{"formula": "Co0.25Zn0.75TiO3", "sg": "R-3", "case": "random alloy", "xc": "r2SCAN+U", "mean nearest neighbour distances (Co–O) [Å]": 2.12, "mean nearest neighbour distances (Zn–O) [Å]": 2.13}
{"formula": "ScₓMg₁₋ₓB₂ (x = 0.75)", "sg": "P6/mmm", "case": "chemically disordered alloy", "xc": "r2SCAN meta-GGA", "mean nearest neighbour distances (Sc–B) [Å]": 2.52, "mean nearest neighbour distances (Mg–B) [Å]": 2.53}